First-principles data

lead tin titanium oxide (Pb₂SnTiO₆) [R3m] / DFT (PBE) / cell volume (hexagonal axes): 404.3 Å³ / number of formula units Z: 3 / volume per atom: 13.48 Å³
Sr4LaIr [I4/m] / r2SCAN meta-GGA / cell volume (Z = 2): 546.1 Å³
intermetallic Li₂CuSn [F4̄3m] / r2SCAN meta-GGA / cell volume: 246.6 Å³ / number of atoms in the cell: 16 / volume per atom: 15.41 Å³
WN2 [P6422] / r²SCAN+D3(BJ) / cell volume (Z = 3): 185.4 Å³